DFT results

According to r²SCAN+rVV10, marcasite-type MnSb<sub>2</sub> (No. 58) has a volume of the unit cell (Z = 2) of 143.0 Å³.
At the r²SCAN level, orthorhombic B<sub>2</sub>O<sub>3</sub> (No. 63) shows a volume of the unit cell of 199.4 Å³, a number of atoms in the cell of 20 and a volume per atom of 9.970 Å³.